First-principles data

MgAl2 in Fd-3m
functional: r2SCAN meta-GGA
unit cell volume: 441.1 Å³
number of formula units Z: 8

Pd2TlSe3 in P-3m1
functional: GGA-PBE
unit cell volume (12 atoms): 295.8 Å³
volume per atom: 24.65 Å³

InAu6 in P4/mmm
functional: SevenNet-l3i5 (machine-learned potential)
unit cell volume (7 atoms): 141.6 Å³

TaOs3C in Pm-3m
functional: r2SCAN meta-GGA
unit cell volume (Z = 1): 66.75 Å³
volume per atom: 13.35 Å³

BiAu2In in Pmmn
functional: PET-OMat-S (machine-learned potential)
unit cell volume (8 atoms): 197.8 Å³

Sc5Te4Se4 in C2/m
functional: r2SCAN+rVV10
unit cell volume: 2120 Å³
number of formula units Z: 6

Ga4AlAsN6 in R3
functional: GGA-PBEsol
unit cell volume (hexagonal axes): 423.6 Å³
number of formula units Z: 3
volume per atom: 11.77 Å³

Ti3Hf3CN5 in P2/m
functional: GGA-PBE
unit cell volume: 131.5 Å³
number of formula units Z: 1
volume per atom: 10.96 Å³

WPbCu6S8 in F-43m
functional: r2SCAN meta-GGA
unit cell volume (64 atoms): 1293 Å³
volume per atom: 20.20 Å³

Pd2Y2Sm3Sb in Pna2_1
functional: r2SCAN meta-GGA
unit cell volume (Z = 4): 869.1 Å³

Cu2WTa in Pm
functional: PET-OMat-S (machine-learned potential)
unit cell volume (Z = 1): 58.05 Å³

2H-WS2 in P63/mmc
functional: r2SCAN+D3(BJ)
unit cell volume (Z = 2): 107.8 Å³